La5YMg2 [I4/mmm]
functional: r²SCAN
ΔE_hull: 86 meV/atom
atomization energy per atom: 3.39 eV per atom
total density of states (TDOS) at EF: 1.22 per eV per atom
unrenormalized Sommerfeld coefficient γ0: 23.04 mJ/(mol K²)
volumetric mass density: 5.10 g/cm³

YMg2Rh [Cmcm]
functional: r²SCAN
ΔE_hull: 22 meV/atom
atomization energy per atom: 3.72 eV per atom
total density of states (TDOS) at EF: 0.57 per eV per atom
unrenormalized Sommerfeld coefficient γ0: 5.40 mJ/(mol K²)
volumetric mass density: 4.67 g/cm³

MgRuNiAl [F-43m]
functional: PBEsol+DMFT
electronic heat capacity coefficient: 4.372 mJ/(mol K²)

LiV2N3 [Cmcm]
functional: r2SCAN+DMFT at 600 K with a fixed double counting
magnetic-ion PDOS normalized to the total DOS at the poorer DMFT gap edge (0 when the gap is absent or determined by a wide band): 0.00 %
electronic heat capacity coefficient by DMFT: 11.16 mJ/(mol K²)

blue gold (AuIn2)
functional: r²SCAN
directionally averaged linear coefficient of thermal expansion (CTE) at 300 K: 19.27 ppm/°C
Grüneisen γ(300 K): 2.240
constant-pressure heat capacity at 300 K: 77.01 J/(mol K)
entropy at 298.15 K: 140.58 J/(mol K)

TaMoCo6 [Pmm2]
functional: r²SCAN
ΔE_hull: 86 meV/atom
atomization energy per atom: 5.22 eV per atom
total density of states (TDOS) at EF: 0.54 per eV per atom
unrenormalized Sommerfeld coefficient γ0: 10.16 mJ/(mol K²)
volumetric mass density: 10.82 g/cm³
ΔEf with SOC: 0.024 eV per atom

La2Co2ZnCd [P-3m1], lattice parameters set to La2Pd2ZnCd values
functional: PBEsol+DMFT
electronic heat capacity coefficient: 31.752 mJ/(mol K²)

LaZnAl11O19 [P63mc]
functional: r²SCAN
Cv (T = 50 K): 29 J/(mol K)
Cv (T = 100 K): 122 J/(mol K)
Cv (T = 200 K): 358 J/(mol K)
Cv (T = 298 K): 522 J/(mol K)
Cv (T = 600 K): 707 J/(mol K)
Cv (T = 1000 K): 765 J/(mol K)

YBiO3 [Pnma]
functional: r²SCAN
Cv (T = 50 K): 24.0 J/(mol K)
Cv (T = 100 K): 53.5 J/(mol K)
Cv (T = 200 K): 90.0 J/(mol K)
Cv (T = 298 K): 105.5 J/(mol K)
Cv (T = 600 K): 119.5 J/(mol K)
Cv (T = 1000 K): 122.5 J/(mol K)

Y5GaSe4 [I4/m]
functional: r²SCAN
ΔE_hull: 0.0 meV/atom
atomization energy per atom: 5.19 eV per atom
total density of states (TDOS) at EF: 0.30 per eV per atom
unrenormalized Sommerfeld coefficient γ0: 7.2 mJ/(mol K²)
volumetric mass density: 5.64 g/cm³

Ni8BeGe3 [Pm], element: Be
functional: a learned potential, harmonic, on a structure that the potential relaxed and DFT didn't
edge ratio ν_high/ν_low of the lowest-lying vibrational band gap predicted by an ML potential (1 for a gapless spectrum): 1.1
zero-point energy from a machine-learned potential: 39.1 meV/atom
vibrational entropy at 298 K by a learned potential: 338 J/(mol K)
average vibrational frequency of Be from a machine-learning potential: 397 cm-1
√⟨u²⟩ per Cartesian direction for Be at T = 298 K (machine-learned force field): 0.099 Å

NbMoRh6 [P-6m2]
functional: r²SCAN
ΔE_hull: 1 meV/atom
atomization energy per atom: 6.01 eV per atom
total density of states (TDOS) at EF: 0.62 per eV per atom
unrenormalized Sommerfeld coefficient γ0: 11.60 mJ/(mol K²)
volumetric mass density: 11.77 g/cm³

Sr2RhPtSi2 [P-4m2]
functional: PBEsol+DMFT
electronic heat capacity coefficient: 5.196 mJ/(mol K²)

Cs2TcP2 [Ibam]
functional: r2SCAN+rVV10
ΔE_hull: 0.0 meV/atom
atomization energy per atom: 3.63 eV per atom
total density of states (TDOS) at EF: 0.59 per eV per atom
unrenormalized Sommerfeld coefficient γ0: 6.95 mJ/(mol K²)
volumetric mass density: 4.37 g/cm³

Sc3Mg2Ru [Cmmm]
functional: r²SCAN
ΔE_hull: 10 meV/atom
atomization energy per atom: 3.92 eV per atom
total density of states (TDOS) at EF: 0.38 per eV per atom
unrenormalized Sommerfeld coefficient γ0: 5.40 mJ/(mol K²)
volumetric mass density: 3.78 g/cm³

BaIn4 [I4/mmm]
functional: r²SCAN
ΔE_hull: 0.0 meV/atom
atomization energy per atom: 2.84 eV per atom
total density of states (TDOS) at EF: 0.19 per eV per atom
unrenormalized Sommerfeld coefficient γ0: 2.25 mJ/(mol K²)
volumetric mass density: 6.53 g/cm³

In2Al2AsSb3 [P-4m2]
functional: r²SCAN
minimum optical phonon frequency ω_min at the Γ point (imaginary modes negative): 38.15 cm-1
directionally averaged linear coefficient of thermal expansion (CTE) at 300 K: 5.223 ppm/°C
Grüneisen γ(300 K): 0.649
constant-pressure heat capacity at 300 K: 187.76 J/(mol K)
entropy at 298.15 K: 293.84 J/(mol K)

Nb2MoCo [P4/mmm]
functional: PBEsol+DMFT
electronic heat capacity coefficient: 14.428 mJ/(mol K²)

NbO [Pm-3m]
functional: r2SCAN with the coupling to phonons
Sommerfeld constant from r2SCAN with any spin-orbit coupling correction included: 2.47 mJ/(mol K²)
measured: Sommerfeld coefficient = 2.48 mJ/(mol K²) (ordered defect NaCl)

layered hexagonal MgMoN2
functional: r²SCAN
minimum optical phonon frequency ω_min at the Γ point (imaginary modes negative): 124.7 cm-1
directionally averaged linear coefficient of thermal expansion (CTE) at 300 K: 5.369 ppm/°C
basal-plane linear expansion coefficient α⊥ at 300 K: 5.139 ppm/°C
linear expansion coefficient α∥c at 300 K: 5.828 ppm/°C
Grüneisen γ(300 K): 1.480
constant-pressure heat capacity at 300 K: 67.72 J/(mol K)

NbMoO5 [P4/n], lattice parameters set to VMoO5 values
functional: PBEsol+DMFT
electronic heat capacity coefficient: 13.314 mJ/(mol K²)

BaCoInO4 [P21]
functional: PET-OMat, harmonic, at constant volume, on a structure that the potential relaxed and DFT didn't
harmonic heat capacity at 298 K by a learned potential: 149.8 J/(mol K)

ZrTa2N [P4/nmm]
functional: r2SCAN, harmonic
edge wavenumber ratio ν_high/ν_low for the first gap in the r2SCAN lattice vibration spectrum (1 in the absence of a gap): 1.91
phonon zero-point energy computed with the r2SCAN functional: 43.7 meV/atom
phonon entropy at 298 K calculated with r2SCAN: 113.6 J/(mol K)

VW6Mo [Cmmm]
functional: r²SCAN
ΔE_hull: 6 meV/atom
atomization energy per atom: 7.32 eV per atom
total density of states (TDOS) at EF: 0.40 per eV per atom
unrenormalized Sommerfeld coefficient γ0: 7.52 mJ/(mol K²)
volumetric mass density: 16.69 g/cm³
ΔEf with SOC: -0.047 eV per atom

Rh7Ir2 [P-31m]
functional: r²SCAN
ΔE_hull: 3 meV/atom
atomization energy per atom: 5.83 eV per atom
total density of states (TDOS) at EF: 1.09 per eV per atom
unrenormalized Sommerfeld coefficient γ0: 23.13 mJ/(mol K²)
volumetric mass density: 14.75 g/cm³
ΔEf with SOC: -0.024 eV per atom

Ru2ZrSi [Fm-3m]
functional: r²SCAN
Cv (T = 50 K): 14.0 J/(mol K)
Cv (T = 100 K): 49.6 J/(mol K)
Cv (T = 200 K): 81.6 J/(mol K)
Cv (T = 298 K): 90.8 J/(mol K)
Cv (T = 600 K): 97.6 J/(mol K)
Cv (T = 1000 K): 98.8 J/(mol K)

MgB [R-3m]
functional: GGA-PBEsol
minimum optical phonon frequency ω_min at the Γ point (imaginary modes negative): 201.7 cm-1
directionally averaged linear coefficient of thermal expansion (CTE) at 300 K: 9.306 ppm/°C
basal-plane linear expansion coefficient α⊥ at 300 K: 7.202 ppm/°C
linear expansion coefficient α∥c at 300 K: 13.52 ppm/°C
Grüneisen γ(300 K): 1.070
constant-pressure heat capacity at 300 K: 36.10 J/(mol K)

In3Sn2GeTe6 [C2/m]
functional: r2SCAN+rVV10
ΔE_hull: 70 meV/atom
atomization energy per atom: 3.10 eV per atom
total density of states (TDOS) at EF: 0.40 per eV per atom
unrenormalized Sommerfeld coefficient γ0: 11.2 mJ/(mol K²)
volumetric mass density: 6.61 g/cm³
ΔEf with SOC: -0.266 eV per atom

Ba2NiP [Imm2]
functional: r2SCAN+rVV10
ΔE_hull: 129 meV/atom
atomization energy per atom: 3.89 eV per atom
total density of states (TDOS) at EF: 0.34 per eV per atom
unrenormalized Sommerfeld coefficient γ0: 3.20 mJ/(mol K²)
volumetric mass density: 4.21 g/cm³

GaAl2N3 [C222]
functional: r²SCAN
minimum optical phonon frequency ω_min at the Γ point (imaginary modes negative): 194.5 cm-1
directionally averaged linear coefficient of thermal expansion (CTE) at 300 K: 3.136 ppm/°C
Grüneisen γ(300 K): 0.801
constant-pressure heat capacity at 300 K: 94.56 J/(mol K)
entropy at 298.15 K: 70.08 J/(mol K)

VTcGa [I4mm]
functional: PBEsol+DMFT at 600 K with a fixed double counting
magnetic-ion PDOS normalized to the total DOS at the poorer DMFT gap edge (0 when the gap is absent or determined by a wide band): 0.00 %
electronic heat capacity coefficient by DMFT: 11.07 mJ/(mol K²)

TiRh2Cu [P4/mmm]
functional: a learned potential, quasi-harmonic to first order, at constant pressure, without any electrons' part, on a structure that the potential relaxed and DFT didn't
constant-pressure heat capacity at 300 K from a machine-learning potential: 95.2 J/(mol K)